First-principles data

When hole transport in monoclinic C₂H₆BaN₈O₄ in C2/c, no. 15 is calculated with r2SCAN with spin–orbit coupling (remark: The holes are so heavy that they may hop rather than move in bands, which the calculation assumes), the Seebeck coefficient α for a doping density of 1e+18/cm³ at 600 K is 776 uV/K, the Seebeck coefficient α for a doping density of 1e+19/cm³ at 600 K is 577 uV/K, the Seebeck coefficient α for a doping density of 1e+20/cm³ at 600 K is 379 uV/K and the Seebeck coefficient α for a doping density of 1e+21/cm³ at 600 K is 182 uV/K.

When S-site N in monoclinic Ba₆Te₃SeS₂ in C2/m, no. 12 is calculated with r2SCAN+rVV10 with HSE06 band edges, the PL FWHM (300 K, hole capture, initial charge -1) is 0.41 eV.

When orthorhombic Cd₂Zn₅HgS₂Te₆ in Amm2, no. 38 is calculated with r2SCAN meta-GGA, the conduction-band effective mass is 0.10 m0.

When rhombohedral Ti₂NSb in R3m, no. 160 is calculated with r2SCAN meta-GGA, the ab-plane ρ × λ is 11.02 10⁻¹⁶ Ω m² and the bulk resistivity × MFP, c direction is 15.30 10⁻¹⁶ Ω m².

When tetragonal WPd₆Ga in P4/mmm, no. 123 is calculated with r2SCAN meta-GGA, the W 5d PDOS per atom integrated over occupied states is 4.7, the band center ε_5d − E_F of occupied W states is -3.60 eV, the Pd 4d PDOS per atom integrated over occupied states is 9.2, the band center ε_4d − E_F of occupied Pd states is -3.60 eV, the Ga 4s PDOS per atom integrated over occupied states is 1.3 and the band center ε_4s − E_F of occupied Ga states is -6.82 eV.

We ran HSE06 hybrid DFT on the orthorhombic VRh₅ (010) surface in Cmmm, no. 65 (5.6 Å thick layer) and found that its electronic density of states near the Fermi level (within about 0.2 eV) is 0.679 states/eV per atom.

When HfO₂ (100) (Pca2₁) on top of MgSiN₂ (010) (Pna2₁) is calculated with r2SCAN+rVV10, the work of interfacial separation is 3.53 J m⁻², the shortest nearest-neighbor distance across the interface is 1.66 angstrom and the dipole potential step across the interface is 1.22 eV.

When tetragonal Mg₆NiCrO₈ in P4/mmm, no. 123 is calculated with r2SCAN+U, the net magnetic moment μ is 0.0 Bohr magnetons per atom.

We ran PET-OMat-S+D3(BJ) (machine-learned potential) on tetragonal Sr₃PbS₄ in P4/mmm, no. 123 (in the unit cell of Sr₃CaS₄) and found that its G_Hill is 34.29 GPa, its VRH Young's modulus is 86.56 GPa, its C11 is 103.7 GPa, its C12 is 59.07 GPa, its C13 is 17.65 GPa and its C33 is 150.1 GPa.

When cubic Ti₃Zn in Pm3̄m, no. 221 is calculated with DFT (PBEsol), the electronic density of states near the Fermi level (within about 0.4 eV) is 1.173 states/eV per atom.

When Cu7Si in Fm-3m (+0.5% uniaxial strain along [110]) is calculated with GFN1-xTB (tight binding), the lowest optical-branch frequency at the BZ center (negative for an imaginary mode) is 38.72 cm^-1.

When tetragonal VCo₂Zn in P4/mmm, no. 123 is calculated with r2SCAN meta-GGA (remark: metallic, and in good metals electrons carry most of the heat), the bulk/shear modulus ratio is 1.86, the v_l is 6.08 km s⁻¹, the transverse sound velocity is 3.40 km s⁻¹, the Debye velocity is 3.78 km s⁻¹, the θ_D is 495 K and the κ_min is 1.4 W/mK.